{"formula": "zirconium diphosphide", "sg": "P6/mmm", "xc": "rMS-RPBEl", "cell volume V [Å³]": 49.17, "number of atoms in the cell": 3}
{"formula": "NaHg", "sg": "Pm-3m", "xc": "r2SCAN", "cell volume V [Å³]": 49.68, "number of atoms in the cell": 2}
{"formula": "SnSi3", "sg": "Cm", "xc": "GFN1-xTB (tight binding)", "cell volume V [Å³]": 192.8, "number of formula units Z": 2}
{"formula": "HfGe2SiO8", "sg": "C2", "xc": "PET-OMat-S (machine-learned potential)", "cell volume V [Å³]": 430.2, "number of atoms in the cell": 24, "volume per atom [Å³]": 17.93}
{"formula": "chalcopyrite copper indium selenide", "sg": "I-42d", "xc": "SG4", "cell volume V (16 atoms) [Å³]": 384.9}
{"formula": "CrMnAs2", "sg": "Pmn21", "xc": "PBEsol", "cell volume V [Å³]": 110.2, "number of formula units Z": 2}
{"formula": "CoAuNi2Ge4", "sg": "Pm", "xc": "PBE", "cell volume V (8 atoms) [Å³]": 119.6}
{"formula": "Ti3Mo2Cu", "sg": "P-3m1", "xc": "MACE-MPA-0 (machine-learned potential)", "cell volume V (6 atoms) [Å³]": 91.77}
{"formula": "K2EuSiSe5", "sg": "P21/c", "xc": "LAK", "cell volume V [Å³]": 1063, "number of formula units Z": 4}
{"formula": "Ni3PdSi4", "sg": "Pmm2", "xc": "r2SCAN", "cell volume V (Z = 1) [Å³]": 96.64, "volume per atom [Å³]": 12.08}
{"formula": "In2WN2", "sg": "P-3m1", "xc": "r2SCAN", "cell volume V [Å³]": 79.30, "number of formula units Z": 1}
{"formula": "CeNi3Cd2", "sg": "R3m", "xc": "r2SCAN", "cell volume V (hexagonal axes, 18 atoms) [Å³]": 294.8, "volume per atom [Å³]": 16.38}
{"formula": "BaAu2As2", "sg": "P21/m", "xc": "PET-OMat-S (machine-learned potential)", "cell volume V [Å³]": 238.1, "number of atoms in the cell": 10}
{"formula": "SrLa2Zn3Ag3", "sg": "P-62m", "xc": "PET-OMat-S (machine-learned potential)", "cell volume V [Å³]": 222.9, "number of formula units Z": 1}
{"formula": "RhZnAl2", "sg": "P-3m1", "xc": "r2SCAN", "cell volume V (8 atoms) [Å³]": 119.8}
{"formula": "LaAuAl", "sg": "P-6m2", "xc": "MS-PBEl", "cell volume V (Z = 1) [Å³]": 72.16, "volume per atom [Å³]": 24.05}
{"formula": "Sm2Al6H", "sg": "Amm2", "xc": "r2SCAN", "cell volume V (Z = 2) [Å³]": 328.5}
{"formula": "CdSiP2", "sg": "I-42d", "xc": "MS1", "cell volume V (Z = 4) [Å³]": 341.6}
{"formula": "Li3Pt2H3", "sg": "I4/mmm", "xc": "r2SCAN", "cell volume V (Z = 2) [Å³]": 158.4, "volume per atom [Å³]": 9.900}
{"formula": "Nb3PdO8", "sg": "Cm", "xc": "SevenNet-0 (machine-learned potential)", "cell volume V [Å³]": 392.0, "number of formula units Z": 2}
{"formula": "In2AlAs3", "sg": "P-3m1", "xc": "PBE", "cell volume V (Z = 1) [Å³]": 132.5}
{"formula": "MoPd4Pt4", "sg": "I4/mmm", "xc": "r2SCAN", "cell volume V (Z = 2) [Å³]": 270.0}
{"formula": "CoNi2Ga", "sg": "P4/mmm", "xc": "SevenNet-l3i5 (machine-learned potential)", "cell volume V [Å³]": 45.88, "number of formula units Z": 1, "volume per atom [Å³]": 11.47}
{"formula": "HfCu3S4", "sg": "P-43m", "xc": "r2SCAN", "cell volume V [Å³]": 169.5, "number of atoms in the cell": 8}
{"formula": "K3SnTe3", "sg": "P21/c", "xc": "r²SCAN+rVV10", "cell volume V [Å³]": 1107, "number of atoms in the cell": 28, "volume per atom [Å³]": 39.53}
{"formula": "Ag2BeSiSe4", "sg": "I-4", "xc": "r2SCAN", "cell volume V [Å³]": 357.4, "number of atoms in the cell": 16, "volume per atom [Å³]": 22.34}
{"formula": "elemental selenium", "sg": "R-3", "xc": "rev-vdW-DF2", "cell volume V (hexagonal axes) [Å³]": 475.8, "number of atoms in the cell": 18}
{"formula": "Li2NbS3", "sg": "P-1", "xc": "r2SCAN", "cell volume V (Z = 2) [Å³]": 202.3}
{"formula": "Mo2TaNbAs6", "sg": "Cm", "xc": "HISS", "cell volume V [Å³]": 357.0, "number of atoms in the cell": 20}
{"formula": "CaZrIr4Si4", "sg": "P4/mmm", "xc": "r2SCAN", "cell volume V [Å³]": 160.2, "number of atoms in the cell": 10, "volume per atom [Å³]": 16.02}
{"formula": "Ag8Si", "sg": "I4/mmm", "xc": "r2SCAN", "cell volume V (Z = 2) [Å³]": 305.8, "volume per atom [Å³]": 16.99}
{"formula": "trilithium tantalate", "sg": "Pm", "xc": "PBEsol", "cell volume V [Å³]": 95.15, "number of formula units Z": 1}